Task: estimate the PBEsol result for monoclinic AgCo4Ir3 (No. 8).
Answer: unit cell volume (Z = 2) 203.5 Å³ and volume per atom 12.72 Å³